Calculated properties

We ran r²SCAN on LiGaTeCl2 (Pmn21) and found that its mean LO-phonon energy E<sub>LO</sub> is 24 meV.
We ran r²SCAN+rVV10 on zinc-blende MgSe and found that its mean LO-phonon energy E<sub>LO</sub> is 43 meV and its ε<sub>static</sub> (polaron model input) is 6.6.